Computed values

NaYbS2 (R-3m) by HSE06+D3 → volume of the unit cell (hexagonal axes, 12 atoms) 248.0 Å³
Cd₄Zn₂S₃Te₃ (No. 156) by r²SCAN → unit cell volume 333.0 Å³, number of formula units Z 1, volume per atom 27.75 Å³
InSnTe (P3m1) by PBEsol → conventional cell volume (3 atoms) 87.69 Å³, volume per atom 29.23 Å³
indium monobromide (No. 63) by vdW-DF3-opt2 → unit cell volume 253.7 Å³, number of atoms in the cell 8, volume per atom 31.71 Å³
potassium pentavanadate (No. 157) by r²SCAN → unit cell volume (22 atoms) 332.2 Å³, volume per atom 15.10 Å³
Mg₂PtCu (No. 225) by PET-MAD-S 1.6 (machine-learned potential) → cell volume (16 atoms) 244.0 Å³
D03 Fe₃Ga (No. 225) by HSE06 → volume of the conventional unit cell (Z = 4) 206.2 Å³
V₂Se₃ (No. 167) by r²SCAN (remark: not the ground state; doubtful) → unit cell volume (hexagonal axes) 554.5 Å³, number of atoms in the cell 30